Simulation summary

Q: What does SevenNet-l3i5+D3(BJ) (machine-learned potential) give for C₇H₃F₂Sb [P2₁/m]?
A: The cell volume is 320.4 Å³ and the number of formula units Z is 2.

Task: estimate the LDA result for Sc₄InC₂S [P-6m2].
Answer: cell volume (Z = 1) 129.1 Å³ and volume per atom 16.14 Å³

Q: What does MACE-MPA-0 (machine-learned potential) give for SiGe [C2/c]?
A: The cell volume is 347.7 Å³ and the number of formula units Z is 8.

Q: What does PET-MAD-S 1.6+D3(BJ) (machine-learned potential) give for tin hydride (SnH₄) [C2/c] (remark: doubtful: it relaxed to a cell whose proportions differ from the given one's by over 8%)?
A: The cell volume is 305.8 Å³ and the number of formula units Z is 4.